Calculated properties

With r²SCAN, we obtain for Mg4CuGa in I422 (at 6 GPa) a change in cell volume of -8.384 %.

Calculations on C7H5IO2 in P21 (at 4.5 GPa) with r²SCAN+D3(BJ) yield a change in cell volume of -17.14 %.